At the DFT-r2SCAN level, Al1 Co1 U1 [P-62m, #189] shows a plasma frequency of 2.56 eV, a rms Fermi velocity of 2.18 ×10⁵ m/s, a resistivity times mean free path of 21.0 ×10⁻¹⁶ Ω m², a lowest plasma frequency of 1.93 eV, a highest plasma frequency of 3.49 eV and a resistivity times mean free path along best axis of 12.6 ×10⁻¹⁶ Ω m².
According to DFT-r2SCAN, N1 Ni2 W3 [P4132, #213] has a plasma frequency of 1.58 eV, a rms Fermi velocity of 1.83 ×10⁵ m/s and a resistivity times mean free path of 37.9 ×10⁻¹⁶ Ω m².
According to DFT-r2SCAN, Ag1 Mg3 Pt1 [Cmcm, #63] has a plasma frequency of 6.58 eV, a rms Fermi velocity of 9.69 ×10⁵ m/s, a resistivity times mean free path of 11.5 ×10⁻¹⁶ Ω m², a lowest plasma frequency of 5.76 eV, a highest plasma frequency of 7.00 eV and a resistivity times mean free path along best axis of 10.2 ×10⁻¹⁶ Ω m².
At the DFT-r2SCAN level, Hf1 Mn4 Pt15 [P4/mmm, #123] shows a plasma frequency of 4.34 eV, a rms Fermi velocity of 3.93 ×10⁵ m/s, a resistivity times mean free path of 11.9 ×10⁻¹⁶ Ω m², a lowest plasma frequency of 3.86 eV, a highest plasma frequency of 4.56 eV and a resistivity times mean free path along best axis of 10.7 ×10⁻¹⁶ Ω m².
According to DFT-r2SCAN, Mn4 Pt15 Ti1 [P4/mmm, #123] has a plasma frequency of 4.25 eV, a rms Fermi velocity of 3.80 ×10⁵ m/s, a resistivity times mean free path of 11.7 ×10⁻¹⁶ Ω m², a lowest plasma frequency of 3.82 eV, a highest plasma frequency of 4.46 eV and a resistivity times mean free path along best axis of 10.7 ×10⁻¹⁶ Ω m².
At the DFT-r2SCAN level, Ba1 N1 Rh1 Si1 [P4/nmm, #129] shows a plasma frequency of 1.55 eV, a rms Fermi velocity of 4.60 ×10⁵ m/s, a resistivity times mean free path of 101 ×10⁻¹⁶ Ω m², a lowest plasma frequency of 0.78 eV, a highest plasma frequency of 1.81 eV and a resistivity times mean free path along best axis of 75.6 ×10⁻¹⁶ Ω m².
At the DFT-r2SCAN level, Mg3 Pd1 [Cmcm, #63] shows a plasma frequency of 6.76 eV, a rms Fermi velocity of 9.96 ×10⁵ m/s, a resistivity times mean free path of 11.2 ×10⁻¹⁶ Ω m², a lowest plasma frequency of 5.83 eV, a highest plasma frequency of 7.78 eV and a resistivity times mean free path along best axis of 8.82 ×10⁻¹⁶ Ω m².
At the DFT-r2SCAN level, B2 Dy1 Ru3 [P6/mmm, #191] shows a plasma frequency of 4.50 eV, a rms Fermi velocity of 4.17 ×10⁵ m/s, a resistivity times mean free path of 11.2 ×10⁻¹⁶ Ω m², a lowest plasma frequency of 3.97 eV, a highest plasma frequency of 5.42 eV and a resistivity times mean free path along best axis of 8.84 ×10⁻¹⁶ Ω m².
According to DFT-r2SCAN, Al2 In1 Y5 [I4/mcm, #140] has a plasma frequency of 1.90 eV, a rms Fermi velocity of 2.67 ×10⁵ m/s, a resistivity times mean free path of 38.8 ×10⁻¹⁶ Ω m², a lowest plasma frequency of 1.35 eV, a highest plasma frequency of 2.12 eV and a resistivity times mean free path along best axis of 31.3 ×10⁻¹⁶ Ω m².
At the r2SCAN+rVV10 level, Bi2 Ca2 Rh1 [C2/m, #12] shows a plasma frequency of 2.82 eV, a rms Fermi velocity of 3.66 ×10⁵ m/s, a resistivity times mean free path of 25.6 ×10⁻¹⁶ Ω m², a lowest plasma frequency of 2.39 eV, a highest plasma frequency of 3.35 eV and a resistivity times mean free path along best axis of 20.9 ×10⁻¹⁶ Ω m².
According to DFT-r2SCAN, Ca2 Co1 Sn2 [C2/m, #12] has a plasma frequency of 2.04 eV, a rms Fermi velocity of 2.93 ×10⁵ m/s, a resistivity times mean free path of 37.7 ×10⁻¹⁶ Ω m², a lowest plasma frequency of 1.76 eV, a highest plasma frequency of 2.18 eV and a resistivity times mean free path along best axis of 32.0 ×10⁻¹⁶ Ω m².
At the DFT-r2SCAN level, In1 P1 Sc3 [Pm-3m, #221] shows a plasma frequency of 2.47 eV, a rms Fermi velocity of 3.53 ×10⁵ m/s and a resistivity times mean free path of 28.4 ×10⁻¹⁶ Ω m².